## Na2TeI6 (space group R-3)
HSE06 results
calculated least direct gap: 2.68 eV
calculated band gap with spin-orbit coupling: 2.14 eV
calculated least direct gap with spin-orbit coupling: 2.24 eV

## Ba2SrF6 (space group No. 71), electrons
r²SCAN+SOC results
highest power factor over relaxation time (300 K): 3.4 ×10¹⁰ W/(m K² s)
highest power factor over relaxation time (600 K): 11 ×10¹⁰ W/(m K² s)
highest power factor over relaxation time (900 K): 21 ×10¹⁰ W/(m K² s)

## Cs2TlGeCl5 (space group Cmc21)
r²SCAN+rVV10 results
nearest neighbours (Ge–Cl): 2.33 Å
nearest neighbours (Tl–Cl): 2.96 Å
nearest neighbours (Cs–Cl): 3.39 Å

## La4AsSe7 (space group No. 115)
r2SCAN results
energy of formation: -1.9 eV per atom